DFT results

At the BEEF-vdW level, tetragonal Al4NAs2Sb [I-4] shows a lowest optical phonon frequency at Γ (imaginary shown as negative) of 103.3 cm⁻¹.
According to r2SCAN meta-GGA, Sr2Pt3AuGa4 [P-4m2] has an imaginary part of the interband dielectric function at 0.5 eV of 85, an imaginary part of the interband dielectric function at 0.75 eV of 65, an imaginary part of the interband dielectric function at 1 eV of 39, an imaginary part of the interband dielectric function at 1.25 eV of 27, an imaginary part of the interband dielectric function at 1.5 eV of 19 and an imaginary part of the interband dielectric function at 2 eV of 15.
According to r2SCAN meta-GGA, Eu3Ga8 [Immm] has a bulk modulus K of 56 GPa.
According to r2SCAN meta-GGA, monoclinic BaIn2ZrF8 [P2/m] has an electron effective mass along a of 0.39 m_e, an electron effective mass me* along the b direction of 1.1 m_e and a conduction-band effective mass normal to the (001) plane of 1.3 m_e.
According to PET-OMAD-S (machine-learned potential), trigonal Al6N3PAs2 [P31m] has a lowest optical phonon frequency at Γ (imaginary shown as negative) of 116.9 cm⁻¹.
According to vdW-DF3-opt1, trigonal Bi2SbTe3 [P-3m1] (-4.5% [0001] uniaxial strain) (remark: doubtful) has an E_strain of 8.331 meV/atom.
At the r2SCAN meta-GGA level, Os-189 Mossbauer data on cubic OsBe4Si [F-43m] shows an Os isomer shift relative to a ¹⁸⁹Ir source of 0.28 mm/s and a quadrupole coupling eQV_zz at the Os site of 0.00 mm/s.
At the r²SCAN with HSE06 band edges level, antisite Zr on the Ba sublattice (ZrBa) in rhombohedral Ba2Zr7O16 [R-3] (Δμ at the growth limit of lowest defect ΔHf) (remark: further charges may be stable) shows an energy of defect formation with the Fermi level at the gap centre of -2.34 eV.
At the MACE-MPA-0 (machine-learned potential) level, cubic Hf3TaC [Pm-3m] shows a lowest optical phonon frequency at Γ (imaginary shown as negative) of 26.10 cm⁻¹.
According to r2SCAN meta-GGA, tetragonal SmNiB4 [I4/mmm] has an unscreened Drude plasma frequency ħω_p of 2.77 eV, a lowest plasmon frequency of 18.85 eV, a solar absorptance αs (opaque) of 49 %, a T_vis of a 10 nm film of 32 %, a spectral extent of optical hyperbolicity of 0.00 eV and an average imaginary part of the interband relative permittivity (800–2500 nm) of 29.
According to r²SCAN+rVV10, tetragonal MgInGaTe4 [I-4] has a single-crystal elastic constant C16 of 1.4 GPa.
At the SCAN level, NbCr3Al2C2 [P3m1] shows a density of states N(E) averaged over approximately EF ± 0.2 eV of 0.640 states/eV per atom.